DFT results

[PET-OMat-S (machine-learned potential)] Al1 B1 N2 (space group Pmc2_1): conventional cell volume = 65.47 Å³, number of atoms in the cell = 8
[DFT (PBEsol)] As2 Cu4 Sr1 (space group R-3m): conventional cell volume (hexagonal axes) = 343.8 Å³, number of formula units Z = 3